First-principles data

Mg2Sb2Sr in No. 164, O at the Sb position (O_Sb), at the chemical potential limit most favorable to the defect
functional: r²SCAN+rVV10 with HSE06 band edges
formation energy with Fermi level at valence band top (charge +1): 1.83 eV
formation energy with Fermi level at valence band top (charge 0): 2.74 eV
formation energy with Fermi level at valence band top (charge -1): 4.12 eV

BaCa2MgSi2O8 in P-3, Dy on Ca's site, in the growth that favours it most
functional: r²SCAN with HSE06 band edges
formation energy with Fermi level at valence band top (charge +1): -3.91 eV
formation energy with Fermi level at valence band top (charge -1): 8.92 eV

O19Ta6Te2 in No. 176, C at the O position (C_O), 12i site, fractional coordinates 0.06, 0.63, 0.56, growth regime where this defect forms most readily
functional: r²SCAN+rVV10 with HSE06 band edges
remark: further charges may be stable
formation energy with Fermi level at valence band top (charge -2): 10.67 eV

CaAs in P-62m, O on As's site, site 2e at 0 0 0.29, in the growth that favours it most
functional: r²SCAN+rVV10 with HSE06 band edges
formation energy with Fermi level at valence band top (charge -1): 1.99 eV

Zr2N2Se in P63/mmc, C on N's site, in the growth that favours it most
functional: r²SCAN with HSE06 band edges
formation energy with Fermi level at valence band top (charge +3): 1.57 eV
formation energy with Fermi level at valence band top (charge +2): 1.63 eV
formation energy with Fermi level at valence band top (charge 0): 1.88 eV
formation energy with Fermi level at valence band top (charge -1): 2.15 eV

zinc-blende InP in F-43m, In vacancy, in the growth that favours it most
functional: r²SCAN+rVV10 with HSE06 band edges
remark: further charges may be stable
formation energy with Fermi level at valence band top (charge +1): 2.00 eV
formation energy with Fermi level at valence band top (charge 0): 3.12 eV
formation energy with Fermi level at valence band top (charge -1): 4.38 eV
formation energy with Fermi level at valence band top (charge -3): 6.10 eV

chalcopyrite ZnSiP2 in I-42d, C on P's site, in the growth that favours it most
functional: r²SCAN with HSE06 band edges
formation energy with Fermi level at valence band top (charge 0): 2.53 eV
formation energy with Fermi level at valence band top (charge -1): 2.57 eV

SrLaInO4 in Pca21, Zr on La's site, in the growth that favours it most
functional: r²SCAN with HSE06 band edges
formation energy with Fermi level at valence band top (charge +1): -1.39 eV
formation energy with Fermi level at valence band top (charge -1): 6.60 eV

PSbSr2Zn in No. 11, C at the P position (C_P), at the chemical potential limit most favorable to the defect
functional: r²SCAN+rVV10 with HSE06 band edges
formation energy with Fermi level at valence band top (charge +2): 3.56 eV
formation energy with Fermi level at valence band top (charge 0): 2.58 eV
formation energy with Fermi level at valence band top (charge -1): 2.97 eV

chalcopyrite MgSiP2 in I-42d, P vacancy, in the growth that favours it most
functional: r²SCAN with HSE06 band edges
formation energy with Fermi level at valence band top (charge +3): 0.99 eV
formation energy with Fermi level at valence band top (charge +2): 1.28 eV
formation energy with Fermi level at valence band top (charge +1): 1.62 eV
formation energy with Fermi level at valence band top (charge 0): 2.75 eV
formation energy with Fermi level at valence band top (charge -1): 4.30 eV
formation energy with Fermi level at valence band top (charge -2): 7.13 eV

schafarzikite-type O4Sb2Zn, Zn self-interstitial (Zn_i), at the chemical potential limit most favorable to the defect
functional: r²SCAN with HSE06 band edges
remark: further charges may be stable
formation energy with Fermi level at valence band top (charge +2): -0.82 eV
formation energy with Fermi level at valence band top (charge +1): 1.35 eV
formation energy with Fermi level at valence band top (charge 0): 3.23 eV

S2Si in No. 14, Si on the S site (Si_S), Wyckoff position 4e (0.23, 0.61, 0.51), at the chemical potential limit most favorable to the defect
functional: r²SCAN+rVV10 with HSE06 band edges
remark: further charges may be stable
formation energy with Fermi level at valence band top (charge -2): 9.45 eV

Mo3O12Sc2 in No. 60, Sc on the Mo site (Sc_Mo), Wyckoff position 8d at (0.14, 0.4, 0.38), chemical potential limit that minimizes the defect formation energy
functional: r²SCAN with HSE06 band edges
formation energy with Fermi level at valence band top (charge +1): 4.05 eV
formation energy with Fermi level at valence band top (charge 0): 5.88 eV
formation energy with Fermi level at valence band top (charge -1): 8.76 eV
formation energy with Fermi level at valence band top (charge -2): 11.67 eV

monoclinic As2Se3 in P21/c, Br on Se's site, site 4e at 0.13 0.62 0.6, in the growth that favours it most
functional: r²SCAN+rVV10 with HSE06 band edges
formation energy with Fermi level at valence band top (charge +1): 0.37 eV
formation energy with Fermi level at valence band top (charge 0): 1.40 eV
formation energy with Fermi level at valence band top (charge -1): 2.92 eV

KNa2O9P3 in No. 2, F at the O position (F_O), 2i site, fractional coordinates 0.39, 0.11, 0.23, growth regime where this defect forms most readily
functional: r²SCAN with HSE06 band edges
formation energy with Fermi level at valence band top (charge +1): -2.63 eV
formation energy with Fermi level at valence band top (charge 0): 2.27 eV
formation energy with Fermi level at valence band top (charge -1): 6.41 eV

CdZn3Se4 in P-43m, interstitial H, in the growth that favours it most
functional: r²SCAN with HSE06 band edges
formation energy with Fermi level at valence band top (charge +1): 0.72 eV
formation energy with Fermi level at valence band top (charge -1): 3.96 eV

AlAs3Sr3 in No. 64, Sr self-interstitial (Sr_i), at the chemical potential limit most favorable to the defect
functional: r²SCAN+rVV10 with HSE06 band edges
remark: further charges may be stable
formation energy with Fermi level at valence band top (charge +2): 1.05 eV
formation energy with Fermi level at valence band top (charge +1): 2.51 eV
formation energy with Fermi level at valence band top (charge 0): 4.06 eV

Bi3LaSe6 in No. 11, Se vacancy (V_Se), Wyckoff position 2e (0.57, 0.25, 0.4), at the chemical potential limit most favorable to the defect
functional: r²SCAN+rVV10 with HSE06 band edges
remark: further charges may be stable
formation energy with Fermi level at valence band top (charge +2): 0.04 eV
formation energy with Fermi level at valence band top (charge +1): 0.75 eV
formation energy with Fermi level at valence band top (charge 0): 1.26 eV
formation energy with Fermi level at valence band top (charge -1): 2.84 eV
formation energy with Fermi level at valence band top (charge -2): 3.66 eV

wurtzite CdTe in No. 186, O at the Te position (O_Te), at the chemical potential limit most favorable to the defect
functional: r²SCAN+rVV10 with HSE06 band edges
formation energy with Fermi level at valence band top (charge 0): 1.20 eV
formation energy with Fermi level at valence band top (charge -1): 2.91 eV

AgLaSSe2Sr in No. 63, Li at the Sr position (Li_Sr), at the chemical potential limit most favorable to the defect
functional: r²SCAN+rVV10 with HSE06 band edges
remark: further charges may be stable
formation energy with Fermi level at valence band top (charge 0): 1.45 eV
formation energy with Fermi level at valence band top (charge -1): 1.73 eV

ordered Ga0.25Al0.75N in No. 31, Fe at the Ga position (Fe_Ga), at the chemical potential limit most favorable to the defect
functional: r²SCAN with HSE06 band edges
formation energy with Fermi level at valence band top (charge +1): 0.63 eV
formation energy with Fermi level at valence band top (charge 0): 1.39 eV
formation energy with Fermi level at valence band top (charge -1): 4.96 eV
formation energy with Fermi level at valence band top (charge -2): 10.45 eV

Ag2CdGeTe2Se2 in C2, F on Se's site, in the growth that favours it most
functional: r²SCAN+rVV10 with HSE06 band edges
formation energy with Fermi level at valence band top (charge +1): 0.81 eV
formation energy with Fermi level at valence band top (charge -1): 1.92 eV

PbSnTe2 in No. 160, vanadium at the Sn position, at the chemical potential limit most favorable to the defect
functional: r²SCAN+rVV10 with HSE06 band edges
formation energy with Fermi level at valence band top (charge +2): 0.75 eV
formation energy with Fermi level at valence band top (charge +1): 0.45 eV
formation energy with Fermi level at valence band top (charge 0): 0.41 eV

skutterudite As3Ir, Ge at the As position (Ge_As), at the chemical potential limit most favorable to the defect
functional: r²SCAN with HSE06 band edges
remark: Its formation energy is below zero at every Fermi level, so either the crystal takes up this defect in bulk, or a competing phase that would limit it isn't listed
formation energy with Fermi level at valence band top (charge 0): -0.22 eV
formation energy with Fermi level at valence band top (charge -1): -0.21 eV

polar orthorhombic O2Zr, Si at the O position (Si_O), 4a site (0.13, 0.43, 0.36), most favorable growth conditions for the defect
functional: r²SCAN with HSE06 band edges
remark: further charges may be stable
formation energy with Fermi level at valence band top (charge +4): -8.97 eV
formation energy with Fermi level at valence band top (charge +3): -5.32 eV
formation energy with Fermi level at valence band top (charge +2): -2.16 eV
formation energy with Fermi level at valence band top (charge +1): 1.68 eV
formation energy with Fermi level at valence band top (charge 0): 5.55 eV
formation energy with Fermi level at valence band top (charge -1): 10.22 eV

CaHfO7Ti2 in No. 2, Hf vacancy (V_Hf), 2i site, fractional coordinates 0.25, 1.0, 0.48, growth regime where this defect forms most readily
functional: r²SCAN with HSE06 band edges
formation energy with Fermi level at valence band top (charge +3): 1.84 eV
formation energy with Fermi level at valence band top (charge +1): 3.92 eV
formation energy with Fermi level at valence band top (charge 0): 5.44 eV
formation energy with Fermi level at valence band top (charge -1): 7.71 eV
formation energy with Fermi level at valence band top (charge -2): 9.94 eV

stannite CdCu2S4Sn, S vacancy (V_S), at the chemical potential limit most favorable to the defect
functional: r²SCAN with HSE06 band edges
remark: further charges may be stable
formation energy with Fermi level at valence band top (charge 0): 0.90 eV

B4C in Cm, H on C's site, site 2a at 0.57 0 0.92, in the growth that favours it most
functional: r²SCAN with HSE06 band edges
formation energy with Fermi level at valence band top (charge +1): 2.38 eV
formation energy with Fermi level at valence band top (charge 0): 2.83 eV
formation energy with Fermi level at valence band top (charge -1): 3.95 eV

diamond-cubic Ge in No. 227, substitutional C (C_Ge), at the chemical potential limit most favorable to the defect
functional: r²SCAN with HSE06 band edges
formation energy with Fermi level at valence band top (charge 0): 2.55 eV
formation energy with Fermi level at valence band top (charge -1): 3.60 eV
formation energy with Fermi level at valence band top (charge -2): 5.00 eV

β-O3TeTl2, Sb at the Te position (Sb_Te), at the chemical potential limit most favorable to the defect
functional: r²SCAN+rVV10 with HSE06 band edges
remark: further charges may be stable
formation energy with Fermi level at valence band top (charge +1): 0.69 eV
formation energy with Fermi level at valence band top (charge -1): 2.62 eV

olivine-type GeMg2S4, Ge on the Mg site (Ge_Mg), 4a site (0, 0, 0), most favorable growth conditions for the defect
functional: r²SCAN with HSE06 band edges
remark: further charges may be stable
formation energy with Fermi level at valence band top (charge +2): -1.76 eV
formation energy with Fermi level at valence band top (charge +1): -0.76 eV
formation energy with Fermi level at valence band top (charge 0): 0.61 eV

ordered Sr0.25Ca0.75HfO3 in No. 6, Li at the Sr position (Li_Sr), at the chemical potential limit most favorable to the defect
functional: r²SCAN with HSE06 band edges
remark: further charges may be stable
formation energy with Fermi level at valence band top (charge +1): 1.63 eV
formation energy with Fermi level at valence band top (charge 0): 1.92 eV
formation energy with Fermi level at valence band top (charge -1): 2.83 eV